## YW₄B in P6/mmm
r2SCAN meta-GGA results
unit cell volume (Z = 2): 203.6 Å³
volume per atom: 16.97 Å³

## Zn₄GaSn in Pmmm
r2SCAN+SOC results
cell volume V (6 atoms): 103.2 Å³

## K2MgZrSe4 in P2/m
PET-MAD-S 1.6 (machine-learned potential) results
volume of the conventional unit cell (8 atoms): 209.4 Å³

## Y₂Fe₃Si₄ in Cmcm
r2SCAN meta-GGA results
volume of the unit cell (36 atoms): 578.2 Å³

## FrLuTe₂ in P6₃/mmc
SCAN results
unit cell volume: 310.3 Å³
number of formula units Z: 2
volume per atom: 38.79 Å³

## ScRuNiIn in F4̄3m
DFT (PBEsol) results
unit cell volume (16 atoms): 247.3 Å³

## LiBeP in R-3m
DFT-LDA results
cell volume V (hexagonal axes): 231.1 Å³
number of formula units Z: 6

## KMgZn3AsO3 in Amm2
WC results
volume of the unit cell (18 atoms): 299.8 Å³

## α-MnTe
r2SCAN+rVV10 results
unit cell volume (Z = 2): 96.16 Å³
volume per atom: 24.04 Å³

## La3Ni2Ir7 in R-3m
r2SCAN meta-GGA results
unit-cell volume (hexagonal axes, 36 atoms): 636.5 Å³

## La6Sc4Al5SiO23N in C2
HSE06 hybrid DFT results
unit cell volume (160 atoms): 2045 Å³
volume per atom: 12.78 Å³

## zinc-blende ZnO
DFT (PBEsol) results
volume of the conventional unit cell: 94.12 Å³
number of atoms in the cell: 8

## AlSiO3 in P-31m
DFT (PBEsol) results
unit cell volume (10 atoms): 108.3 Å³
volume per atom: 10.83 Å³

## Mo₂RhAl in Pmmm
DFT-LDA results
volume of the conventional unit cell: 57.23 Å³
number of atoms in the cell: 4

## I-AuBr in I4₁/amd
r2SCAN+rVV10 results
volume of the unit cell (Z = 8): 441.0 Å³

## WTi₃ in Cmmm
HSE06 hybrid DFT results
unit cell volume: 133.0 Å³
number of atoms in the cell: 8